DFT results

La4Ge3 (I-43d) was studied in DFT-HSE06, where its unit-cell volume equals 828.5 Å³ and its number of formula units Z equals 4.

LaAgW2O8 (I-4) was studied in DFT-HSE06, where its unit cell volume equals 342.2 Å³ and its number of atoms in the cell equals 24.

AgLa2Zn3Al4 (P-4m2) was studied in DFT-PBEsol, where its cell volume equals 197.4 Å³ and its number of formula units Z equals 1.

Within DFT-PBEsol, Sr2Pd2Ag (C2/m) is found to have a volume of the conventional unit cell (10 atoms) of 236.0 Å³.